Calculated properties

Q: What does HSE give for the Zn-N pair (Zn_{Ga}–N_{As}) in GaAs (gallium arsenide)?
A: The binding energy (N_{As}^{0} + Zn_{Ga}^{-} → (N_{As}-Zn_{Ga})^{-}, positive means attraction) is 0.26 eV.